Computed values

When BaMgZn (P21/c) is calculated with r2SCAN meta-GGA, the interband ε2 (3 eV) is 6.4 and the interband ε2 (5 eV) is 2.9.

We ran r2SCAN meta-GGA on tetragonal ZnMg₂Y₃ (P4/mmm, tetragonal) and found that its interband ε2 (3 eV) is 11 and its interband ε2 (5 eV) is 4.6.

We ran r2SCAN meta-GGA on tetragonal Zn₆AgCu (P4/mmm, tetragonal) and found that its interband ε2 (3 eV) is 15 and its interband ε2 (5 eV) is 3.0.

When orthorhombic CuNiLa₂ (Amm2, orthorhombic) is calculated with r2SCAN meta-GGA, the interband ε2 (0.5 eV) is 68, the interband ε2 (0.75 eV) is 45, the interband ε2 (1 eV) is 39, the interband ε2 (1.25 eV) is 29, the interband ε2 (1.5 eV) is 24 and the interband ε2 (2 eV) is 19.

We ran r2SCAN meta-GGA on rhombohedral CdPbTl₄O₈ (R3m, rhombohedral) and found that its interband ε2 (0.5 eV) is 21, its interband ε2 (0.75 eV) is 28, its interband ε2 (1 eV) is 13, its interband ε2 (1.25 eV) is 4.0, its interband ε2 (1.5 eV) is 1.6 and its interband ε2 (2 eV) is 0.75.

We ran r2SCAN meta-GGA on Y2Ni2SiC (Immm) and found that its interband ε2 (3 eV) is 9.0 and its interband ε2 (5 eV) is 8.6.

When tetragonal ordered Zr₀.₂Ti₀.₈Co (P4/mmm, tetragonal) is calculated with r2SCAN meta-GGA, the interband ε2 (3 eV) is 26 and the interband ε2 (5 eV) is 9.6.

When tetragonal Al₄Pt₃MgCa₂ (P-4m2, tetragonal) is calculated with r2SCAN meta-GGA, the interband ε2 (3 eV) is 4.6 and the interband ε2 (5 eV) is 5.6.

When tetragonal AuAg (I4₁/amd, tetragonal) is calculated with r2SCAN meta-GGA, the interband ε2 (3 eV) is 5.2 and the interband ε2 (5 eV) is 4.4.

We ran r2SCAN meta-GGA on orthorhombic SnLa₃O₆ (Cmc2₁, orthorhombic) and found that its interband ε2 (3 eV) is 0.64 and its interband ε2 (5 eV) is 1.5.

When Nb2Pd8Ga (Immm) is calculated with r2SCAN meta-GGA, the interband ε2 (0.5 eV) is 35, the interband ε2 (0.75 eV) is 32, the interband ε2 (1 eV) is 31, the interband ε2 (1.25 eV) is 32, the interband ε2 (1.5 eV) is 29 and the interband ε2 (2 eV) is 33.

We ran r2SCAN meta-GGA on cubic BiAu₄Sr (F-43m, cubic) and found that its interband ε2 (3 eV) is 14 and its interband ε2 (5 eV) is 7.1.

We ran r2SCAN meta-GGA on orthorhombic Ga₃Cu₂NiZr₂Sc (Amm2, orthorhombic) and found that its interband ε2 (3 eV) is 14 and its interband ε2 (5 eV) is 11.

When Sc8Te4Se3S (R-3m) is calculated with r2SCAN meta-GGA, the interband ε2 (0.5 eV) is 65, the interband ε2 (0.75 eV) is 26, the interband ε2 (1 eV) is 16, the interband ε2 (1.25 eV) is 15, the interband ε2 (1.5 eV) is 15 and the interband ε2 (2 eV) is 8.4.

When Ag2Zn3Ga2 (C2/m) is calculated with r2SCAN meta-GGA, the interband ε2 (3 eV) is 10 and the interband ε2 (5 eV) is 2.5.

We ran r2SCAN meta-GGA on tetragonal AuCs₄Se (I4₁/amd, tetragonal) and found that its interband ε2 (3 eV) is 1.9 and its interband ε2 (5 eV) is 4.1.

We ran r2SCAN meta-GGA on Ag6Ga2Al (P-1) and found that its interband ε2 (3 eV) is 8.4 and its interband ε2 (5 eV) is 3.7.

When cubic GaAg₇ (Fm-3m, cubic) is calculated with r2SCAN meta-GGA, the interband ε2 (3 eV) is 2.1 and the interband ε2 (5 eV) is 4.0.

When cubic GaNi₇ (Fm-3m, cubic) is calculated with r2SCAN meta-GGA, the interband ε2 (0.5 eV) is 117, the interband ε2 (0.75 eV) is 70, the interband ε2 (1 eV) is 46, the interband ε2 (1.25 eV) is 34, the interband ε2 (1.5 eV) is 24 and the interband ε2 (2 eV) is 17.

When Pd5ZnAl4 (P4/mmm) is calculated with r2SCAN meta-GGA, the interband ε2 (3 eV) is 6.0 and the interband ε2 (5 eV) is 5.5.

When tetragonal In₄Rh₅Y (P4/mmm, tetragonal) is calculated with r2SCAN meta-GGA, the interband ε2 (0.5 eV) is 43, the interband ε2 (0.75 eV) is 36, the interband ε2 (1 eV) is 31, the interband ε2 (1.25 eV) is 22, the interband ε2 (1.5 eV) is 18 and the interband ε2 (2 eV) is 16.

We ran r2SCAN meta-GGA on orthorhombic Al₄CuCa (Cmcm, orthorhombic) and found that its interband ε2 (3 eV) is 17 and its interband ε2 (5 eV) is 4.4.

We ran r2SCAN meta-GGA on TaW3 (Fm-3m) and found that its interband ε2 (0.5 eV) is 40, its interband ε2 (0.75 eV) is 36, its interband ε2 (1 eV) is 28, its interband ε2 (1.25 eV) is 32, its interband ε2 (1.5 eV) is 30 and its interband ε2 (2 eV) is 20.

We ran r2SCAN meta-GGA on tetragonal CuPd₄La₂Ge₃ (P-4m2, tetragonal) and found that its interband ε2 (3 eV) is 7.9 and its interband ε2 (5 eV) is 6.8.